Computed values

formula  space group  system  method  remark  result
BaYAgSe3  No. 63  fluorine-for-selenium substitution, 8f site at (0, 0.36, 0.05)  r2SCAN+rVV10 with HSE06 band edges  -  (+1/−1) thermodynamic transition level above the valence band edge 1.84 eV; (+1/−1) thermodynamic transition level below the conduction band edge 0.23 eV
monoclinic ZrO2  P21/c  La on Zr's site next to La on Zr's site  PBE0  the host may rearrange around La_Zr–La_Zr(0)  (0/−2) thermodynamic transition level above the valence band edge 1.57 eV
Zn4BeS5  No. 119  sulfur-site vacancy, 2c site (0, 0.5, 0.25)  r2SCAN with HSE06 band edges  -  (+2/0) thermodynamic transition level above the valence band edge 1.49 eV; (+2/0) thermodynamic transition level below the conduction band edge 2.27 eV; acceptor ionization energy (0/−1) 2.86 eV; (0/−1) thermodynamic transition level below the conduction band edge 0.89 eV; (−1/−2) thermodynamic transition level above the valence band edge 3.07 eV; (−1/−2) thermodynamic transition level below the conduction band edge 0.69 eV
Ba3Lu4O9  R32  Zr on Lu's site  DFT-HSE06  The perfect crystal gains by a distortion that a defect or a carrier set off in another calculation, so it is probably unstable at 0 K, and these numbers are for the undistorted form  (+1/0) thermodynamic transition level above the valence band edge 4.24 eV; donor ionization energy (+1/0) 0.46 eV
chalcopyrite MgSnSb2  -  antimony antisite on the tin site  r2SCAN+rVV10 with HSE06 band edges  -  (+1/0) thermodynamic transition level above the valence band edge 0.70 eV; donor ionization energy (+1/0) 0.32 eV
AgIn2PSe2  No. 119  carbon-for-phosphorus substitution  DFT-HSE06  -  acceptor ionization energy (0/−1) 0.06 eV; (0/−1) thermodynamic transition level below the conduction band edge 0.79 eV
AgVO3·H2O  No. 62  nitrogen-for-oxygen substitution, 4c site (0.12, 0.25, 0.95)  DFT-HSE06  -  (+1/0) thermodynamic transition level above the valence band edge 0.51 eV; donor ionization energy (+1/0) 2.82 eV; acceptor ionization energy (0/−1) 1.27 eV; (0/−1) thermodynamic transition level below the conduction band edge 2.06 eV
TlHCO2  Pnna  H vacancy  r2SCAN with HSE06 band edges  -  acceptor ionization energy (0/−1) 3.05 eV; (0/−1) thermodynamic transition level below the conduction band edge 1.36 eV
anti-Ruddlesden-Popper Ca4Sb2O  No. 139  nitrogen-for-oxygen substitution  r2SCAN+rVV10 with HSE06 band edges  -  acceptor ionization energy (0/−1) 0.01 eV; (0/−1) thermodynamic transition level below the conduction band edge 1.53 eV
Tb3CuSnS7  No. 173  terbium-site vacancy  r2SCAN with HSE06 band edges  4f levels left out  (−2/−3) thermodynamic transition level above the valence band edge 1.23 eV; (−2/−3) thermodynamic transition level below the conduction band edge 1.33 eV
HfZrO4  Pc  La on Hf's site, an ordered alloy  PBE0  -  acceptor ionization energy (0/−1) 1.11 eV
Sr2ZnMoO6  No. 87  zinc antisite on the strontium site  r2SCAN with HSE06 band edges  -  (+3/+2) thermodynamic transition level above the valence band edge 0.96 eV; (+3/+2) thermodynamic transition level below the conduction band edge 2.69 eV; (+2/0) thermodynamic transition level above the valence band edge 1.13 eV; (+2/0) thermodynamic transition level below the conduction band edge 2.51 eV
hexagonal yttrium indium oxide  No. 185  indium-site vacancy  r2SCAN with HSE06 band edges  -  (−2/−3) thermodynamic transition level above the valence band edge 2.27 eV; (−2/−3) thermodynamic transition level below the conduction band edge 1.30 eV
C14H8Cu2N6O  No. 15  carbon-site vacancy, 8f site at (0.05, 0.29, 0.44)  DFT-HSE06  further charges may be stable  acceptor ionization energy (0/−1) 0.49 eV; (0/−1) thermodynamic transition level below the conduction band edge 1.36 eV
AgInTeSe  No. 9  tin-for-indium substitution  r2SCAN+rVV10 with HSE06 band edges  -  (+1/0) thermodynamic transition level above the valence band edge 0.91 eV; donor ionization energy (+1/0) 0.02 eV
Ca2Ge3O8  No. 12  calcium antisite on the germanium site, Wyckoff position 4h (0, 0.26, 0.5)  DD-RSH-CAM  further charges may be stable  (−1/−2) thermodynamic transition level above the valence band edge 2.85 eV; (−1/−2) thermodynamic transition level below the conduction band edge 4.01 eV